At the MACE-MPA-0 (machine-learned potential) level, Sr₂Cu₃O₄I₂ (#139) shows a volume of the unit cell (Z = 2) of 447.5 Å³. At the DFT (PBEsol) level, BeAg2I3Br (Cm) shows a volume of the unit cell of 450.6 Å³ and a number of atoms in the cell of 14. According to r2SCAN meta-GGA, In₂IrO₅ (#62) has a volume of the unit cell (32 atoms) of 387.8 Å³. According to HSE06 hybrid DFT, Li₃NbO₄ (#31) has a volume of the unit cell of 179.7 Å³ and a number of formula units Z of 2. According to r2SCAN+rVV10, AgBiSiTe₄ (#82) has a volume of the unit cell of 427.1 Å³, a number of atoms in the cell of 14 and a volume per atom of 30.51 Å³. At the DFT (PBEsol) level, Hf₅S (#12) shows a volume of the unit cell of 244.0 Å³ and a number of formula units Z of 2. According to r2SCAN+D3(BJ), Se (C2/c) (remark: doubtful: it relaxed to a cell whose proportions differ from the given one's by over 8%) has a volume of the unit cell (8 atoms) of 232.9 Å³. According to r2SCAN meta-GGA, Zr4O5N2 (Amm2) has a volume of the unit cell of 313.7 Å³ and a number of atoms in the cell of 22. At the r2SCAN+rVV10 level, CsNaBi (#2) shows a volume of the unit cell of 253.4 Å³, a number of formula units Z of 2 and a volume per atom of 42.23 Å³. At the r2SCAN+U level, CuRu₃O₁₂ (#161) shows a volume of the unit cell (hexagonal axes, 96 atoms) of 1787 Å³ and a volume per atom of 18.61 Å³. At the DFT (PBEsol) level, Hg6S5Te (R3) shows a volume of the unit cell (hexagonal axes, Z = 3) of 967.5 Å³ and a volume per atom of 26.88 Å³. According to r2SCAN+D3, Te-I has a volume of the unit cell of 103.1 Å³ and a number of atoms in the cell of 3. At the r2SCAN+D3(BJ) level, TaMo3ReS10 (Cm) shows a volume of the unit cell (30 atoms) of 540.7 Å³. According to DFT (PBE), AlB2-type ScB₂ has a volume of the unit cell (Z = 1) of 30.20 Å³. According to r2SCAN meta-GGA, Tc₃Si₂Te₆ (#163) has a volume of the unit cell of 523.2 Å³ and a number of formula units Z of 2. At the DFT (PBEsol) level, SnZnO₂ (#2) shows a volume of the unit cell of 238.1 Å³ and a number of formula units Z of 4. According to r2SCAN meta-GGA, Hf₅MoCo₄ (#123) has a volume of the unit cell of 163.7 Å³, a number of formula units Z of 1 and a volume per atom of 16.37 Å³. According to MACE-MPA-0 (machine-learned potential), MgCdCu₂O₄ (#6) has a volume of the unit cell (8 atoms) of 103.9 Å³ and a volume per atom of 12.99 Å³. According to r2SCAN meta-GGA, MgCd2HgS4 (I-42m) has a volume of the unit cell of 397.4 Å³ and a number of atoms in the cell of 16. According to SevenNet-l3i5 (machine-learned potential), L12 ZrAl₃ has a volume of the unit cell of 69.28 Å³, a number of formula units Z of 1 and a volume per atom of 17.32 Å³. According to PET-OMAD-S (machine-learned potential), Ir₃Si₂ (#164) has a volume of the unit cell of 70.11 Å³ and a number of atoms in the cell of 5. At the r2SCAN+U level, Fr₄InCrCl₈ (#65) shows a volume of the unit cell (28 atoms) of 1008 Å³. At the r2SCAN+rVV10 level, Rb₃Cu₂AuCl₈ (#164) shows a volume of the unit cell of 375.9 Å³, a number of atoms in the cell of 14 and a volume per atom of 26.85 Å³. According to DFT (PBE), normal spinel Mg2SnO4 (Fd-3m) has a volume of the unit cell (56 atoms) of 652.2 Å³ and a volume per atom of 11.65 Å³.